Q: What does DFT (HSE06) give for Cu2CoO2 in Cccm (start: HSE06)?
A: The band gap of the HSE06 run from which G0W0 starts is 2.41 eV.